- BaSrZrMnO6 (space group Pmmm): PET-OMat-S (machine-learned potential) (remark: not the ground state) unit cell volume 134.6 Å³, number of atoms in the cell 10, volume per atom 13.46 Å³
- Au₄C₃ (space group R3̄m): PET-OMat-S (machine-learned potential) (remark: doubtful: it relaxed to a cell whose proportions differ from the given one's by over 8%) unit cell volume (hexagonal axes) 326.9 Å³, number of atoms in the cell 21, volume per atom 15.56 Å³
- Nd₂CoC (space group Immm): DFT (r2SCAN) volume of the conventional unit cell (Z = 2) 183.8 Å³
- Ba₂SrPt (space group Cmcm): r²SCAN+rVV10 volume of the unit cell (16 atoms) 663.2 Å³
- ScIn₂O₂ (space group P3̄m1): DFT (r2SCAN) cell volume V (5 atoms) 87.00 Å³
- Cs₃Cr₂Cl₇ (space group I4/mmm): r²SCAN+U+rVV10 unit-cell volume (Z = 2) 677.3 Å³, volume per atom 28.22 Å³
- Be2Mg2Se3Te (space group R3m): PBEsol+D3(BJ)+U cell volume (hexagonal axes) 527.6 Å³, number of formula units Z 3
- NaSr₂InI₂Br₄ (space group P1): MACE-MPA-0 (machine-learned potential) unit-cell volume (Z = 1) 408.0 Å³
- RbNa₅As₂ (space group Immm): DFT (PBEsol) cell volume 500.9 Å³, number of formula units Z 2
- Al₆N₅As (space group P3m1): PET-MAD-S 1.6 (machine-learned potential) volume of the conventional unit cell 146.7 Å³, number of atoms in the cell 12
- Nb₃GaN (space group Cmcm): MACE-MPA-0 (machine-learned potential) cell volume V (Z = 4) 288.6 Å³, volume per atom 14.43 Å³
- Cd3ZnSe4 (space group Cm): PBEsol+U cell volume V 425.0 Å³, number of atoms in the cell 16